DFT results

With r2SCAN meta-GGA, we obtain for a random solid solution of Pt0.75Sn0.25O2 (space group P4_2/mnm) (remark: The cell didn't keep the structure that is given, since the atoms of one kind of site moved 0.23 Å together, so its values are those of a distorted form) an average length of the tin–oxygen bonds in this structure of 2.05 Å and an average length of the platinum–oxygen bonds in this structure of 2.01 Å. With r2SCAN meta-GGA, we obtain for a random solid solution of Pt0.25Zn0.75O (space group P6_3mc) (remark: The cell didn't keep the structure that is given, since its atoms moved up to 1.2 Å from their sites, so its values are those of a distorted form) an average length of the zinc–oxygen bonds in this structure of 2.00 Å and an average length of the platinum–oxygen bonds in this structure of 2.18 Å. Calculations on a random solid solution of SrSn0.5Hf0.5O3 (space group I4/mcm) with r2SCAN meta-GGA (remark: The cell didn't keep the structure that is given, since the atoms of one kind of site moved 0.32 Å together, so its values are those of a distorted form) yield an average length of the hafnium–oxygen bonds in this structure of 2.07 Å and an average length of the tin–oxygen bonds in this structure of 2.06 Å. With r²SCAN+rVV10, we obtain for a random solid solution of Pd0.125Ge0.875S (space group Pnma) (remark: The cell didn't keep the structure that is given, since its atoms moved up to 1.1 Å from their sites, so its values are those of a distorted form) an average length of the germanium–sulfur bonds in this structure of 2.43 Å and an average length of the palladium–sulfur bonds in this structure of 2.45 Å.